Simulation summary

With r2SCAN, we obtain for Sr5Al2Bi (space group I4/mcm) a number of electrons per f.u. not assigned to any atom of 0.11.
Calculations on ScAuF₄ (space group P4/mmm) with PBEsol yield a softest optical mode frequency at q = 0 (negative if unstable) of -39.75 cm^-1.
With r2SCAN+rVV10 with HSE06 band edges, we obtain for Fm-3m GeTe(100) on F-43m AlAs(110) an Ev(film) - Ev(substrate) of 0.54 eV and an Ec(film) - Ec(substrate) of -1.15 eV.
Calculations on ScGaCl6 (space group C2) with rev-vdW-DF2 yield a cell volume per atom of 24.4 Å³/atom.
Calculations on RhIrPt₂ (space group P4/nmm) with r2SCAN yield a theoretical band-gap energy of 0.00 eV.
Calculations on Ba₅As₂OS (space group Cmc2₁) with HSE06 + spin-orbit coupling yield an intrinsic electron or hole concentration at 600 K of 6.1e+14 per cm³ and an intrinsic electron or hole concentration at 900 K of 4.8e+16 per cm³.
Calculations on ordered Ba₀.₅Sr₁.₅Sn (space group Pmc2₁) with r2SCAN yield a compression modulus of 26 GPa.
With r2SCAN, we obtain for Ti₃CoN (space group Cmcm) a ΔEf of -1.00 eV per atom.
Calculations on the complex formed by the oxygen interstitial and the hydrogen interstitial (Oᵢ–Hᵢ) in beta-trisilicon tetranitride with HSE06 (remark: the host may rearrange around O_i(-2)) yield a binding energy of the complex for Fermi energy at the conduction band edge (positive if bound) of -0.65 eV.
Calculations on HgCdGe2O6 (space group C2/c) with HSE06 yield a theoretical band-gap energy of 3.12 eV.
Calculations on AcSnF7 (space group P21) with r2SCAN yield a cell volume per atom of 17.8 Å³/atom.
Calculations on Hf2N2S (space group P-3m1) with r2SCAN shifted to the HSE06 gap yield a refractive index at 589 nm (E ⊥ c) of 2.85 and a c-axis refractive index at 589 nm of 2.86.
With r2SCAN, we obtain for NaVOF₄ (space group P2₁/c) a magnitude of the V quadrupole coupling constant of 1.53 MHz, a highest NQR transition frequency for V of 0.294 MHz, an oxygen electric field gradient (Vzz) of -1.07 ×10²¹ V/m², an EFG asymmetry (O) of 0.77, a magnitude of the O quadrupole coupling constant of 0.662 MHz and a highest NQR transition frequency for O of 0.182 MHz.
Calculations on ordered Cs₀.₅K₀.₅CoBr₄ (space group P1̄) with r2SCAN+U+rVV10 yield a cell volume per atom of 34.3 Å³/atom.
With HSE06, we obtain for the Ta 4f7/2 XPS peak of TaMoN (space group P4/nmm) a binding energy EB (EF = 0) of 23.74 eV.
Calculations on InPdAu₆ (space group I4/mmm) with PET-OMat-S (machine-learned potential) yield a ΔEf of -0.15 eV per atom.
Calculations on ScPd₅Ag₂ (space group I4/mmm) with r2SCAN yield an elastic modulus c11 of 189 GPa, an elastic modulus c12 of 115 GPa, an elastic modulus c13 of 132 GPa, an elastic modulus c33 of 185 GPa, an elastic modulus c44 of 77.6 GPa and an elastic modulus c66 of 66.9 GPa.
Calculations on Ti3PtS3Se5 (space group P3m1) with r2SCAN+rVV10 yield a density ρ of 5.436 g cm⁻³, a ⟨dNN⟩ of 2.479 Å, an a of 3.535 Å, a c-axis lattice parameter of 23.41 Å and a mean bond length between the Ti site and its 6 nearest neighbours of 2.515 Å.
With r2SCAN, we obtain for Th₂Mn₂Ge₂C (space group C2/m) a magnetic moment of 0.00 Bohr magnetons per atom.
Calculations on BaIr₂In₉ (space group P6/mmm) with PBEsol + spin-orbit coupling yield a high-energy cut-off of the phonon spectrum of 32 meV.
With r2SCAN, we obtain for B₄C (tetraboron carbide) (space group Cm) a density ρ of 2.54 g cm⁻³, an E_hull (compound itself excluded from the hull) of -41 meV atom⁻¹ and an E_coh per atom of 6.58 eV per atom. Experimentally, B12C3 (boron carbide type, R-3m) has a density of 2.52 g/cm³. Experimentally, B4C (R-3m) has a cohesive energy of 3020 kJ/mol.
With r2SCAN+rVV10, we obtain for CoSb3 (space group Im-3) a single-crystal elastic constant C33 of 208 GPa, a single-crystal elastic constant C44 of 58.0 GPa and a single-crystal elastic constant C66 of 58.0 GPa.
Calculations on a neutral indium vacancy (VIn) (next to 1 In, 2 S and 1 Se) in ordered In₀.₇₅Ga₀.₂₅Se₀.₂₅S₀.₇₅ (space group Pm) (supercell size: 32 atoms) with HSE06 yield an average nearest-neighbor outward relaxation at the defect site of 0.191 Å and a largest atomic shift in the host crystal of 0.822 Å.
With r2SCAN, we obtain for Ta₂FeCoIr₂Zn₂ (space group P4̄m2) an elastic modulus c11 of 346 GPa, an elastic modulus c12 of 88.1 GPa, an elastic modulus c13 of 185 GPa, an elastic modulus c33 of 252 GPa, an elastic modulus c44 of 130 GPa and an elastic modulus c66 of 32.0 GPa.
Calculations on Ta₅Si (space group Cmmm) with r2SCAN yield a resistivity temperature coefficient α at 300 K of 0.35 % per K, a resistivity ρ at T = 77 K of 6.2 micro-ohm cm, a 8 nm wire resistivity at 300 K along the best of three axes of 42 micro-ohm cm, a current-weighted electron mean free path at 300 K of 4.9 nm, a Drude momentum relaxation time at 300 K of 9.7 fs and an electronic thermal conductivity LσT at 300 K (Wiedemann–Franz) of 21 W/mK.
With r2SCAN, we obtain for Ba12MgAg5 (space group Immm) a mean Bader atomic volume of barium of 42.1 Å^3, a mean Bader atomic volume of magnesium of 70.0 Å^3 and a mean Bader atomic volume of silver of 45.9 Å^3.
With r2SCAN, we obtain for Ta₂Au (space group I4/mmm) a spectral position of the reflectivity minimum of 550 nm and a reflectance at the dip minimum of 55 %.
With r2SCAN+rVV10, we obtain for MnNb₂O₆ (manganese(II) niobate) (space group C2/m) a ΔEf of -2.75 eV per atom.
Calculations on Ba (elemental barium) (space group Cmcm) with LDA yield a theoretical band-gap energy of 0.00 eV. Measurements on Ba (phase not stated) find a band gap of 0 eV (metallic, no gap).
With r2SCAN+rVV10, we obtain for La₄B₄Br₅ (space group C2/m) a ratio of absorption cross-section to particle volume for a small sphere suspended in water at wavelengths of 400 to 700 nm of 13 μm²/μm³ and a ratio of absorption cross-section to particle volume for a small sphere suspended in water at wavelengths of 700 to 1350 nm of 10 μm²/μm³.
Calculations on B2CTe (space group I-42d) with SevenNet-l3i5 (machine-learned potential) (remark: doubtful: it relaxed to a cell whose proportions differ from the given one's by over 8%) yield a ΔEf of 0.33 eV per atom.
Calculations on Y₆Zn₂Bi (space group Immm) with r2SCAN yield a magnetic moment of 0.00 Bohr magnetons per atom.